Calculated properties

Task: estimate the PBEsol+DMFT at 600 K, paramagnetic result for MnSi₂B₂O₈ (P-1, No. 2).
Answer: maximum root-mean-square z component of the instantaneous local moment in DMFT 4.89 μB, largest screened local moment along one axis from paramagnetic DMFT 4.88 μB and DMFT band gap in the paramagnetic phase 6.1 eV